| compound | symmetry | system | method | result |
|---|---|---|---|---|
| SrSb3 | C2/m | - | Eliashberg theory (on r2SCAN's linear response, with PBEsol's spin-orbit correction) | Sommerfeld coefficient γ in r2SCAN, with any correction for spin-orbit coupling 1.93 mJ/(mol K²); superconducting temperature by anisotropic Eliashberg theory in r2SCAN, with any correction for spin-orbit coupling 0.0 K; electron-phonon coupling λ 0.30; superconducting temperature by isotropic Eliashberg theory in r2SCAN, with any correction for spin-orbit coupling 0.0 K; product of λ and the phonons' mean square energy in r2SCAN, with any correction for spin-orbit coupling 34 meV²; logarithmic mean energy of the phonons that couple 7.7 meV |
| monoclinic Si3B11 | No. 8 | spin-orbit: if heavy | r2SCAN with the coupling to phonons | Sommerfeld coefficient γ in r2SCAN, with any correction for spin-orbit coupling 9.68 mJ/(mol K²) |
| tetragonal MoHfN | No. 129 | - | Eliashberg theory (on r2SCAN's linear response, with PBEsol's spin-orbit correction) | Sommerfeld coefficient γ in r2SCAN, with any correction for spin-orbit coupling 3.26 mJ/(mol K²); superconducting temperature by anisotropic Eliashberg theory in r2SCAN, with any correction for spin-orbit coupling 0.4 K; electron-phonon coupling λ 0.37; superconducting temperature by isotropic Eliashberg theory 0.2 K; London penetration depth without defects in r2SCAN, with any correction for spin-orbit coupling 46 nm; coherence length without defects 2538 nm |
| cubic NbBaO3 | - | spin-orbit: if heavy | r2SCAN with the coupling to phonons | Sommerfeld coefficient γ in r2SCAN, with any correction for spin-orbit coupling 3.53 mJ/(mol K²) |
| CaSnAs | P4/nmm | - | Eliashberg theory (on r2SCAN's linear response, with PBEsol's spin-orbit correction) | Sommerfeld coefficient γ in r2SCAN, with any correction for spin-orbit coupling 2.40 mJ/(mol K²); superconducting temperature by anisotropic Eliashberg theory in r2SCAN, with any correction for spin-orbit coupling 0.6 K; electron-phonon coupling λ 0.46; superconducting temperature by isotropic Eliashberg theory 0.5 K; London penetration depth without defects in r2SCAN, with any correction for spin-orbit coupling 56 nm; coherence length without defects in r2SCAN, with any correction for spin-orbit coupling 1751 nm |
| tetragonal Pd5HoAs | No. 123 | - | r2SCAN with the coupling to phonons | Sommerfeld coefficient γ in r2SCAN, with any correction for spin-orbit coupling 5.16 mJ/(mol K²) |
| orthorhombic Zn2La | No. 74 | - | r2SCAN with the coupling to phonons | Sommerfeld coefficient γ in r2SCAN, with any correction for spin-orbit coupling 13.05 mJ/(mol K²) |
| tetragonal Cd2Mg4Ca | No. 136 | - | r2SCAN with the coupling to phonons | Sommerfeld coefficient γ in r2SCAN, with any correction for spin-orbit coupling 11.43 mJ/(mol K²) |
| rhombohedral Sc3O2S2 | No. 166 | spin-orbit: if heavy | r2SCAN with the coupling to phonons | Sommerfeld coefficient γ in r2SCAN, with any correction for spin-orbit coupling 15.71 mJ/(mol K²) |
| orthorhombic AlZnSr2 | No. 38 | spin-orbit: if heavy | r2SCAN with the coupling to phonons | Sommerfeld coefficient γ in r2SCAN, with any correction for spin-orbit coupling 9.06 mJ/(mol K²) |
| KAu3In4 | P4/mmm | - | Eliashberg theory (on r2SCAN's linear response, with PBEsol's spin-orbit correction) | Sommerfeld coefficient γ in r2SCAN, with any correction for spin-orbit coupling 11.66 mJ/(mol K²); superconducting temperature by anisotropic Eliashberg theory in r2SCAN, with any correction for spin-orbit coupling 0.6 K; electron-phonon coupling λ 0.53; superconducting temperature by isotropic Eliashberg theory 0.6 K; London penetration depth without defects in r2SCAN, with any correction for spin-orbit coupling 47 nm; coherence length without defects in r2SCAN, with any correction for spin-orbit coupling 1171 nm |
| Zr3CuO | Cmcm | - | r2SCAN with the coupling to phonons | Sommerfeld coefficient γ in r2SCAN, with any correction for spin-orbit coupling 15.02 mJ/(mol K²) |
| rhombohedral TcZr8 | No. 148 | spin-orbit: if heavy | r2SCAN with the coupling to phonons | Sommerfeld coefficient γ in r2SCAN, with any correction for spin-orbit coupling 67.90 mJ/(mol K²) |
| Sc8O7 | Fm-3m | spin-orbit: if heavy | r2SCAN with the coupling to phonons | Sommerfeld coefficient γ in r2SCAN, with any correction for spin-orbit coupling 67.21 mJ/(mol K²) |
| monoclinic In5Pd2Sc4 | No. 10 | - | r2SCAN with the coupling to phonons | Sommerfeld coefficient γ in r2SCAN, with any correction for spin-orbit coupling 27.18 mJ/(mol K²) |
| HfZr3 | P63/mmc | - | Eliashberg theory (on r2SCAN's linear response, with PBEsol's spin-orbit correction) | Sommerfeld coefficient γ in r2SCAN, with any correction for spin-orbit coupling 9.84 mJ/(mol K²); superconducting temperature by anisotropic Eliashberg theory in r2SCAN, with any correction for spin-orbit coupling 0.8 K; electron-phonon coupling λ 0.49; superconducting temperature by isotropic Eliashberg theory 0.8 K; London penetration depth without defects in r2SCAN, with any correction for spin-orbit coupling 64 nm; coherence length without defects in r2SCAN, with any correction for spin-orbit coupling 461 nm |
| orthorhombic Y4Se3S | No. 65 | - | r2SCAN with the coupling to phonons | Sommerfeld coefficient γ in r2SCAN, with any correction for spin-orbit coupling 10.63 mJ/(mol K²) |
| rhombohedral Ti8C3N4 | No. 166 | spin-orbit: if heavy | r2SCAN with the coupling to phonons | Sommerfeld coefficient γ in r2SCAN, with any correction for spin-orbit coupling 11.96 mJ/(mol K²) |
| orthorhombic Ac4AsTe3 | No. 65 | - | Eliashberg theory (on r2SCAN's linear response, with PBEsol's spin-orbit correction) | Sommerfeld coefficient γ in r2SCAN, with any correction for spin-orbit coupling 12.30 mJ/(mol K²); superconducting temperature by anisotropic Eliashberg theory in r2SCAN, with any correction for spin-orbit coupling 0.0 K; electron-phonon coupling λ 0.35; superconducting temperature by isotropic Eliashberg theory in r2SCAN, with any correction for spin-orbit coupling 0.0 K; product of λ and the phonons' mean square energy in r2SCAN, with any correction for spin-orbit coupling 37 meV²; logarithmic mean energy of the phonons that couple in r2SCAN, with any correction for spin-orbit coupling 8.8 meV |
| rhombohedral Li3BO | No. 166 | spin-orbit: if heavy | r2SCAN with the coupling to phonons | Sommerfeld coefficient γ in r2SCAN, with any correction for spin-orbit coupling 0.67 mJ/(mol K²) |
| PdGe2 | Pnnm | - | r2SCAN with the coupling to phonons | Sommerfeld coefficient γ in r2SCAN, with any correction for spin-orbit coupling 3.50 mJ/(mol K²) |
| tetragonal Mo3Si4 | No. 139 | - | r2SCAN with the coupling to phonons | Sommerfeld coefficient γ in r2SCAN, with any correction for spin-orbit coupling 4.36 mJ/(mol K²) |
| orthorhombic Nb2Hf3B6 | No. 65 | - | Eliashberg theory (on r2SCAN's linear response, with PBEsol's spin-orbit correction) | Sommerfeld coefficient γ in r2SCAN, with any correction for spin-orbit coupling 8.25 mJ/(mol K²); superconducting temperature by anisotropic Eliashberg theory in r2SCAN, with any correction for spin-orbit coupling 0.0 K; electron-phonon coupling λ 0.27; superconducting temperature by isotropic Eliashberg theory 0.0 K; product of λ and the phonons' mean square energy in r2SCAN, with any correction for spin-orbit coupling 653 meV²; logarithmic mean energy of the phonons that couple in r2SCAN, with any correction for spin-orbit coupling 35.4 meV |